First-principles data

With r2SCAN shifted to the HSE06 gap, we obtain for Cs2NaPu3O12 (R-3m) a computed onset energy in excess of the band gap E$_g$ of 0.43 eV, a threshold energy for direct absorption of 10 per micrometer of 3.02 eV, an absorption coefficient at 589 nm from direct transitions of 0.00 per μm and an ideal PCE at 0.5 μm absorber thickness (direct transitions only) of 6.1 %.
With r2SCAN+rVV10 shifted to the HSE06 gap, we obtain for BiSBr (Pnma) a computed onset energy in excess of the band gap E$_g$ of 0.10 eV, a threshold energy for direct absorption of 10 per micrometer of 3.26 eV, an absorption coefficient at 589 nm from direct transitions of 0.00 per μm and an ideal PCE at 0.5 μm absorber thickness (direct transitions only) of 7.9 %.